With DFT-PBEsol, we obtain for AgSn (#141) a lowest zone-center optical phonon frequency (negative if imaginary) of 53.12 cm⁻¹. With DFT-PBEsol, we obtain for hexagonal La2O2S (#164) (at a pressure of 16 GPa) (remark: doubtful) a me* of 0.87 m_0. Calculations on HgLuSn (#216) with DFT-PBEsol yield a bulk modulus of 64 GPa. With DFT-PBEsol, we obtain for Cl4LiNa3 (#221) a volume per atom of 21 Å^3/atom.